Computed values

formula & symmetry & case & theory & remark & result \\
\hline
IrRu deposited on a-HfSiO4 & - & - & r2SCAN with HSE06 band edges & a learned potential made the glass; doubtful & Schottky barrier to the valence band 4.015 eV \\
SrFe2(P2O7)2 & P-1 & at 600 K & r2SCAN+U & - & upper cut-off frequency enclosing 50% of the integrated spectral thermal conductivity κ(ω) 85 cm-1; upper cut-off frequency enclosing 90% of the integrated spectral thermal conductivity κ(ω) 378 cm-1 \\
tetragonal BaYMn2O5 & No. 129 & - & r2SCAN+U & may be too low, without LO-TO splitting & highest phonon frequency ω_max 597 cm-1 \\
tetragonal Sc2CrRh5B2 & No. 127 & - & r2SCAN & - & volume dependence of the magnetic moment, ∂ln m/∂ln V 0.92; bulk modulus 198 GPa \\
cubic SrY7 & No. 225 & - & r2SCAN & - & average QTAIM atomic volume of Y 36.8 Å3; average QTAIM atomic volume of Sr 23.8 Å3 \\
trigonal TaMoCN & No. 156 & (10-12)-oriented surface & r2SCAN & - & surface energy σ 3.24 J m-2 \\
Ag4TeS & Imma & - & r2SCAN & - & DOS at the Fermi level 0.012 per eV per atom \\
orthorhombic Sc2MgGa3 & No. 69 & - & r2SCAN & - & Drude plasma frequency 3.47 eV; square root of the mean-square Fermi velocity 4.35 ×10⁵ m/s; ρ_0λ product 19.4 ×10⁻¹⁶ Ω m²; lowest plasma frequency ω_p 3.06 eV; max. plasma freq. 3.79 eV; ρ × λ (best axis) 16.5 ×10⁻¹⁶ Ω m² \\
rhombohedral KLaSe2 & No. 166 & - & r2SCAN+rVV10 & - & barycentre of the filled part of the Se 4p band referenced to the valence band edge E_v -1.04 eV \\
cubic HfTiMnCo & No. 216 & - & r2SCAN & - & bulk modulus 171 GPa \\
rhombohedral Y4Mg & No. 166 & - & r2SCAN & - & enthalpy of formation 0.03 eV/atom \\
alpha-KrF2 & - & under 2 GPa & r2SCAN+D3(BJ) & - & computed E_gap 3.38 eV \\
Re/AlN(0001) metal-semiconductor junction & - & - & r2SCAN with HSE06 band edges & this method failed its lab check & Schottky barrier to the conduction band 2.94 eV; Schottky barrier to the valence band 2.67 eV \\
Mg2Pt3Al2 & R-3m & - & r2SCAN & metallic, and in good metals electrons carry most of the heat & B/G ratio 1.86; P-wave velocity V_P 4.77 km/s; shear wave velocity 2.67 km/s; mean sound velocity v_m 2.97 km/s; Debye characteristic temperature 348 K; minimum lattice contribution to the thermal conductivity 0.87 W m-1 K-1 \\
Ba6S5Te & C2/m & +2.25% shear strain between [001] and [010] & PBEsol & - & lowest zone-center optical phonon frequency (negative if imaginary) 61.33 cm-1; ⟨ε_∞⟩ 5.264; zero-frequency electronic refractive index (directional average) 2.294 \\
trigonal HfAl4C4 & No. 164 & - & r2SCAN with spin–orbit coupling & The undoped crystal's own electrons and holes change the coefficient by 10 μV/K or more up to 10²¹ per cm³ at 300 K, up to 10²¹ at 600 K and up to 10²¹ at 900 K, and the second set's often at heavier doping and lower temperature too. Those values, of which some even have their sign reversed, hang on the overlap, and on giving electrons and holes the same relaxation time. r2SCAN can close a real gap & undoped electrical conductivity over relaxation time along the a axis at room temperature 95 ×10¹⁸ per Ω m s; undoped electrical conductivity over relaxation time along the a axis at 600 K 98 ×10¹⁸ per Ω m s; undoped electrical conductivity over relaxation time along the a axis at 900 K 100 ×10¹⁸ per Ω m s \\
Zr6C2N & P-31m & - & r2SCAN & - & ρλ along the worst axis 21.0 ×10⁻¹⁶ Ω m²; spin polarization P of the electric current 25 % \\
cubic Mg6ZrO8 & No. 225 & Nb incorporated on the Zr sublattice (Nb_Zr) & DD-RSH-CAM & The perfect crystal gains by a distortion that a defect or a carrier set off in another calculation, so it is probably unstable at 0 K, and these numbers are for the undistorted form & transition level ε(1+/0) measured from the VBM 5.23 eV; donor ionization energy (1+/0) 2.90 eV; acceptor ionization energy (0/1−) 6.60 eV; transition level ε(0/1−) measured down from the CBM 1.53 eV; transition level ε(1−/2−) measured from the VBM 7.53 eV; transition level ε(1−/2−) measured down from the CBM 0.60 eV \\
cubic Ti2FeNi & No. 225 & - & r2SCAN & - & Ti 3d projected DOS at the Fermi level (states/eV per Ti atom) 1.11; Fe 3d projected DOS at the Fermi level (states/eV per Fe atom) 0.52; Ni 3d projected DOS at the Fermi level (states/eV per Ni atom) 1.19 \\
GexSn1−xS (x = 0.893) & No. 62 & statistically disordered mixed crystal & HSE06 & - & E_c(k ≈ (0, 0.48, 0.09)) − E_VBM 1.81 eV; E_c(k ≈ (0, 0.38, 0.22)) − E_VBM 1.83 eV \\
rhombohedral Fe2ZnC & No. 160 & - & r2SCAN & - & bulk modulus 171 GPa \\
monoclinic Na2BiNpSe4 & No. 10 & - & r2SCAN+rVV10 & - & energy above hull (E_hull) 5 meV per atom; cohesive energy E_c 3.86 eV/atom; ρ 6.31 g/cm^3; formation enthalpy with spin-orbit coupling -1.227 eV/atom \\
hexagonal SmMgPt & No. 189 & - & r2SCAN & - & imaginary part of the interband dielectric function at 0.5 eV 72; imaginary part of the interband dielectric function at 0.75 eV 51; imaginary part of the interband dielectric function at 1 eV 42; imaginary part of the interband dielectric function at 1.25 eV 26; imaginary part of the interband dielectric function at 1.5 eV 16; imaginary part of the interband dielectric function at 2 eV 20 \\
tetragonal Rh4NiPtAl6 & No. 139 & - & SevenNet-0 (machine-learned potential) & - & enthalpy of formation -1.03 eV/atom \\
monoclinic Sr2Mg2P3 & No. 12 & T = 300 K & r2SCAN & - & κ_L 3.3 W m-1 K-1; κ_L (isotopically pure) 3.3 W m-1 K-1; lattice thermal conductivity at a crystallite size of 100 nm 2.2 W m-1 K-1; thermal diffusivity α (lattice only) 2.1 mm²/s; ρc_v 1.57 MJ/(m³ K); heat-capacity-weighted anharmonic linewidth-to-frequency ratio in percent 1.6 \\
triclinic HfPd4Au2 & No. 1 & - & r2SCAN & - & bandgap calculated with spin–orbit coupling (SOC) 0.00 eV \\
Pd7InBi2Sb2 & C2/m & - & r2SCAN & - & Sb 5p projected DOS at the Fermi level (states/eV per Sb atom) 0.53 \\
monoclinic Fr5Sb2Br12 & No. 12 & - & r2SCAN+rVV10 & - & Sb magnetic moment 0.07 μ_B \\
KTP-type RbTiO(AsO4) & - & - & B3LYP & - & total (electronic + ionic) dielectric constant 15.2 \\
NaPtPb2 & Cmcm & - & r2SCAN & - & volume per atom 24.9 Å³/atom \\
rhombohedral Mg15CoO16 & No. 166 & - & r2SCAN+U & the magnetic order is undecided & site magnetic moment (max.) 2.62 μ_B; net magnetization 0.12 T; min(E_non-FM) − E_FM 0.0 meV per magnetic atom \\
orthorhombic Li3Cu2F7 & No. 36 & - & r2SCAN & - & shortest Cu–F bond length 1.87 Å; shortest Li–F bond length 1.90 Å \\